DFT results

According to MACE-MPA-0 (machine-learned potential), cubic BaBiO3 in Fm-3m has a unit cell volume of 692.5 Å³, a number of atoms in the cell of 40 and a volume per atom of 17.31 Å³.

At the hybrid DFT (HSE06) level, USn3 in Pm-3m (remark: not the ground state; doubtful) shows a cell volume (Z = 1) of 103.6 Å³.

According to DFT-PBEsol, Zn3Bi2S2Cl8 in C2/m has a unit cell volume of 703.3 Å³, a number of formula units Z of 2 and a volume per atom of 23.44 Å³.

At the DFT (r2SCAN) level, SrCaS2 in Fd-3m shows a volume of the conventional unit cell of 1618 Å³ and a number of formula units Z of 16.

According to r²SCAN+D4, P4N2H4S4 in P1 has a unit cell volume of 241.4 Å³, a number of atoms in the cell of 14 and a volume per atom of 17.24 Å³.

According to r²SCAN+rVV10, TaBS in P6_3/mmc has a volume of the conventional unit cell of 167.2 Å³, a number of atoms in the cell of 12 and a volume per atom of 13.93 Å³.

According to PET-MAD-S 1.6 (machine-learned potential), In4PAs2Sb in R3m has a cell volume V (hexagonal axes) of 701.4 Å³, a number of formula units Z of 3 and a volume per atom of 29.22 Å³.

According to PET-OMat-S (machine-learned potential), Ti2Mn2VFeAl2 in P-4m2 has a unit cell volume (8 atoms) of 108.7 Å³.